DFT results

With r²SCAN+rVV10, we obtain for MnPt₂Se₆ (P-31m, No. 162) an interlayer slip barrier per unit area of 3.26 meV/Å².
With r²SCAN+D4, we obtain for hafnium silicon telluride (P4/ncc, No. 130) an interlayer slip barrier per unit area of 0.38 meV/Å² and an interlayer slip barrier (harder-to-shear interface if there are two) of 0.38 meV/Å².
With r²SCAN+rVV10, we obtain for Gd₂GeBr₂ (P-3m1, No. 164) an interlayer slip barrier per unit area of 1.25 meV/Å² and an interlayer slip barrier (harder-to-shear interface if there are two) of 1.25 meV/Å².
Calculations on 1T-titanium diselenide with r²SCAN+rVV10 yield an interlayer slip barrier per unit area of 3.04 meV/Å² and an interlayer slip barrier (harder-to-shear interface if there are two) of 3.04 meV/Å².
With r²SCAN+rVV10, we obtain for Cu₂TcI₆ (R-3, No. 148) an interlayer slip barrier per unit area of 1.85 meV/Å² and an interlayer slip barrier (harder-to-shear interface if there are two) of 1.85 meV/Å².
Calculations on In₂Ta₃Se₆ (P-6m2, No. 187) with r²SCAN+rVV10 yield an interlayer slip barrier per unit area of 1.60 meV/Å² and an interlayer slip barrier (harder-to-shear interface if there are two) of 1.60 meV/Å².
Calculations on Ta₂SiTe₄ (P-1, No. 2) with r²SCAN+rVV10 yield an interlayer slip barrier per unit area of 2.10 meV/Å².
Calculations on NbPtTe₅ (Cmcm, No. 63) with r²SCAN+rVV10 yield an interlayer slip barrier per unit area of 3.05 meV/Å² and an interlayer slip barrier (harder-to-shear interface if there are two) of 3.05 meV/Å².
With r²SCAN+D4, we obtain for LiSb₂Te₄ (R-3m, No. 166) an interlayer slip barrier per unit area of 1.42 meV/Å² and an interlayer slip barrier (harder-to-shear interface if there are two) of 1.42 meV/Å².
With r²SCAN+U+rVV10, we obtain for GeV₂F₁₂ (P2₁, No. 4) an interlayer slip barrier per unit area of 1.40 meV/Å² and an interlayer slip barrier (harder-to-shear interface if there are two) of 1.40 meV/Å².